r2SCAN+rVV10 predicts that NaMoO2 (R-3m) has a unit-cell volume (hexagonal axes, 12 atoms) of 124.4 Å³.
DFT (r2SCAN) predicts that rhombohedral cobalt hexafluorozirconate (R3̄) has a unit-cell volume (hexagonal axes, Z = 3) of 391.7 Å³ and a volume per atom of 16.32 Å³.